Computed values

Cd₃ZnTe₄ (Pmm2, No. 25) | r2SCAN meta-GGA | cell volume V: 267.8 Å³ | number of atoms in the cell: 8